Calculated properties

Sc7AsS5 [Cmcm, orthorhombic]
functional: r2SCAN meta-GGA
elastic stiffness C44: 44.7 GPa
elastic stiffness C55: 55.5 GPa
elastic stiffness C66: 85.1 GPa